[r2SCAN+D3(BJ)] Sb₂AsS₂ (C2/m): lowest zone-center optical phonon frequency (negative if imaginary) = 25.98 cm^-1
[r²SCAN] LaAg₂ (P6/mmm): nearest-neighbour Ag–Ag distance = 2.77 Å, La–Ag nearest-neighbor distance = 3.34 Å
[r²SCAN] La₂Pd₄SnGe₃ (P-4m2): average Bader volume of La = 22.0 Å3, average Bader volume of Pd = 20.7 Å3, average Bader volume of Sn = 20.8 Å3, average Bader volume of Ge = 18.4 Å3
[DD-RSH-CAM] Hf₂RuPdBi₂ (I-42d), Ru vacancy (VRu): charge-state transition level (+2/+1) referenced to the VBM = 0.56 eV, charge-state transition level (+2/+1) under the CBM = 0.01 eV, charge-state transition level (+1/0) referenced to the VBM = 0.57 eV, charge-state transition level (+1/0) under the CBM = 0.00 eV
[r²SCAN] Sr₂AgSn₃ (Pmm2): dip position in the reflection spectrum = 420 nm, reflectivity at the dip wavelength = 46 %
[r2SCAN+rVV10] Ca₂P₂S₆ (C2/m): heat of formation = -1.19 eV per atom
[r²SCAN] Cs₄Pa₃O₁₀ (I4/mmm), at 600 K (remark: metallic, and in good metals electrons carry most of the heat; the lattice part leaves out scattering by electrons, so may be too high): phononic part of the thermal conductivity = 1.7 W/(m·K), lattice thermal conductivity κl in the absence of isotopic disorder = 1.7 W/(m·K), lattice thermal conductivity at a grain size of 100 nm = 1.5 W/(m·K), phonon thermal diffusivity = 0.80 mm²/s, constant-volume volumetric heat capacity ρc_v = 2.11 MJ/(m³ K), heat-capacity-weighted anharmonic linewidth-to-frequency ratio in percent = 6.8
[r²SCAN] Lu₃Co₂Al₃ (Cmcm): heat of formation = -0.38 eV per atom
[r²SCAN] Rb₃Sc(OH)₆ (R-3c): band-gap shift per unit pressure = 142 meV/GPa, calculated band gap volume deformation potential = -3.66 eV, calculated volume deformation potential of the minimum direct band gap = -3.66 eV, incompressibility K = 25.8 GPa
[r²SCAN] MgNi₅ (Cmmm): elastic tensor component C11 = 230 GPa, elastic tensor component C12 = 133 GPa, elastic tensor component C13 = 133 GPa, elastic tensor component C22 = 228 GPa, elastic tensor component C23 = 131 GPa, elastic tensor component C33 = 224 GPa
[r²SCAN] magnesiotaaffeite-2N'2S (Mg₃BeAl₈O₁₆), at 600 K: phonon frequency below which 50% of the heat is carried = 131 cm^-1, phonon frequency below which 90% of the heat is carried = 223 cm^-1
[r2SCAN and r2SCAN+rVV10] BaLaCuSe₃ (Pnma): static εr = 13.7
[r²SCAN] Sr₅AuIn₄ (P4/mmm): spectral width of the hyperbolic regime = 0.00 eV, average interband ε₂ between 800 and 2500 nm = 22
[r2SCAN+rVV10] SrCaZnAs2 (Cmc21): phonon cutoff frequency = 263 cm^-1, average phonon wavenumber = 146 cm^-1, θD (from mean phonon frequency) = 280 K, largest phonon band gap = 0 cm^-1, ZPE = 27.1 meV/atom, isochoric specific heat capacity (298 K) = 0.347 kJ/(kg K)
[r²SCAN] MgAg₄Sn (C2/m): reflectivity at 450 nm = 72 %, reflectivity at 550 nm = 78 %, reflectivity at 633 nm = 78 %, reflectivity at 650 nm = 78 %
[r²SCAN] Rb₃NaTiO₄ (P2₁/c): heat of formation = -2.26 eV per atom